Simulation summary

Formula & Space group & Functional & Absorption of a small sphere in water (400 to 700 nm) [μm²/μm³] & Absorption of a small sphere in water (700 to 1350 nm) [μm²/μm³] \\
\hline
Y3Rh2Ga9 & Immm & r²SCAN & 12 & 3.3 \\